Computed values

GdGaO3 (R3c) by DFT (LDA) -> unit cell volume (hexagonal axes, Z = 6) 325.9 Å³, volume per atom 10.86 Å³
MnBr2 (P-31m) by r2SCAN+U+rVV10 -> unit cell volume 232.4 Å³, number of formula units Z 3